SrNi2F8 (I422); PBE+U; maximum spin magnetic moment on a single atom 1.130 Bohr magnetons
Pm6IrO12 (R-3); r2SCAN; minimum Ir–O interatomic distance 1.96 Å; minimum Pm–O interatomic distance 2.28 Å